First-principles data

compound & symmetry & method & result \\
\hline
Cd4Sn2STe5 & P3m1 & LDA & unit cell volume (12 atoms) 317.7 Å³; volume per atom 26.48 Å³ \\
PtSi4 & P4/nbm & PBE & volume of the unit cell 152.7 Å³; number of formula units Z 2 \\
Ga2Al2P3N & P3m1 & GFN1-xTB (tight binding) & cell volume (Z = 1) 158.1 Å³; volume per atom 19.76 Å³ \\
Zn14As2S17 & Amm2 & r²SCAN+rVV10 & volume of the conventional unit cell (132 atoms) 2744 Å³ \\
GeAs2-type SiP2 & - & PET-MAD-S 1.6+D3(BJ) (machine-learned potential) & unit cell volume 482.8 Å³; number of formula units Z 8; volume per atom 20.12 Å³ \\
TlSbS2 & Cm & HSE06 & volume of the conventional unit cell 214.2 Å³; number of atoms in the cell 8 \\
Zr2TaTe6 & C2/m & r²SCAN+rVV10 & conventional cell volume (18 atoms) 531.9 Å³ \\
Pt5Pd2NiSi8 & Pm & PET-OMat-S (machine-learned potential) & unit cell volume 238.1 Å³; number of formula units Z 1 \\
Ta2FeCoNi4 & Cmmm & PET-OMat-S (machine-learned potential) & unit-cell volume (16 atoms) 197.7 Å³; volume per atom 12.35 Å³ \\
CsKTaCl6 & I-4m2 & PBE & cell volume 558.3 Å³; number of atoms in the cell 18 \\
Sr2Ir & Fm-3m & rev-vdW-DF2 & volume of the unit cell (Z = 4) 372.6 Å³ \\
KGaSiS4 & I-4 & SCAN & volume of the unit cell 346.9 Å³; number of atoms in the cell 14 \\
Hf4Zr3Sn & Pmm2 & PBE & unit-cell volume (Z = 1) 182.0 Å³ \\
NaC & Immm & MACE-MPA-0 (machine-learned potential) & unit-cell volume (8 atoms) 141.8 Å³ \\
NaLiTiCoO4 & Cm & SevenNet-l3i5 (machine-learned potential) & unit-cell volume 166.0 Å³; number of formula units Z 2 \\
HgIn4Sb4Se & Cm & r2SCAN & cell volume (Z = 2) 685.8 Å³ \\